DFT results

r2SCAN+rVV10 and r2SCAN gives Al2ZnTe2Se2 [P1] a square of the largest thickness-shear coupling factor k of 0.4 %, a maximum effective transverse piezoelectric coefficient e_31,f of 0.10 C/m² and a maximum energy harvesting figure of merit of 0.11 GPa.

r²SCAN gives PdNi2MgN [P4/mmm] a modulus of the nickel nuclear quadrupole coupling e²Qq/h of 15.7 MHz, a highest zero-field quadrupole resonance frequency of the Ni nuclei of 7.93 MHz, a N-site V_zz of -0.08 ×10²¹ V/m², a η_Q(N) of 0.00, a modulus of the nitrogen nuclear quadrupole coupling e²Qq/h of 0.037 MHz and a highest zero-field quadrupole resonance frequency of the N nuclei of 0.028 MHz.

r²SCAN predicts that K3LuP2O8 [P2_1/m] has a Frohlich constant for electrons of 3.15, an electron polaron binding energy E_p of 165 meV, an electron-polaron mass m_pol of 0.96 m_0, a Fröhlich coupling constant α for holes of 16.4 and an average LO phonon energy of 50 meV.

r²SCAN gives HfY2CaO6 [R3] a largest component of the Pockels tensor of 1.63 pm/V, a maximum n³r of 12.4 pm/V and a max. EO figure of merit n³r/ε_r (ε_r parallel to the field) of 0.86 pm/V.

r2SCAN+rVV10 gives SrLi2Br4 [Pnma] a compression modulus of 27 GPa.

r²SCAN gives InY2Ge2 [Cmmm] an Y-4d N(E_F) per eV per Y atom of 0.44, an In-5s N(E_F) per eV per In atom of 0.10, an In-5p N(E_F) per eV per In atom of 0.31, a Ge-4s N(E_F) per eV per Ge atom of 0.037 and a Ge-4p N(E_F) per eV per Ge atom of 0.17.

r²SCAN gives InCa2Ge2 [P4/mbm] a shear modulus of 37.1 GPa, a Young's modulus E of 89.9 GPa, a transverse contraction ratio of 0.21, a density of 4.71 g/cm^3, a bulk modulus (K) of 51.7 GPa and a universal anisotropy index A^U of 0.38.

r²SCAN predicts that a neutral vacant N site (Va_N) (next to 3 Ca, 1 Ge and 2 Sn) in Sn3Ca4GeN8 [R-3m] (32-atom host supercell, chemical potentials taken from the elemental phases) has an E_f of 2.53 eV.